Calculated properties

crystal, symmetry, functional, result
monoclinic CaBN, C2/m, r2SCAN meta-GGA, unit cell volume (Z = 4) 159.5 Å³
trigonal In₃GaNAs₃, P3m1, r2SCAN meta-GGA, cell volume 188.6 Å³; number of formula units Z 1
orthorhombic MgZn₆Ga₂, Immm, r2SCAN meta-GGA, unit cell volume (18 atoms) 291.3 Å³
tetragonal Al₂BAs₃, I4̄m2, PET-MAD-S 1.6 (machine-learned potential), conventional cell volume 236.7 Å³; number of atoms in the cell 12; volume per atom 19.73 Å³
tetragonal Zn₄SeTe₃, P4̄m2, r2SCAN meta-GGA, volume of the unit cell 216.4 Å³; number of formula units Z 1
ZnCdTe2, P-4m2, DFT-LDA, unit cell volume 119.2 Å³; number of formula units Z 1
Mg2Zn2STe3, Pmm2, r2SCAN meta-GGA, unit cell volume (8 atoms) 226.8 Å³; volume per atom 28.35 Å³
rock-salt RbF, Fm3̄m, DFT (PBE), unit cell volume (8 atoms) 189.5 Å³
tetragonal PdCu₃As₂, P4̄m2, MACE-MPA-0 (machine-learned potential), unit-cell volume 89.97 Å³; number of atoms in the cell 6
La8Sn3Te4S, R-3m, r²SCAN+rVV10, volume of the conventional unit cell (hexagonal axes) 1612 Å³; number of formula units Z 3
tetragonal HfZrC₂, P4/mmm, DFT (PBEsol), unit cell volume 49.89 Å³; number of atoms in the cell 4
orthorhombic Cs₃K₂RbS₆, Imm2, DFT (PBEsol), conventional cell volume (24 atoms) 902.5 Å³; volume per atom 37.61 Å³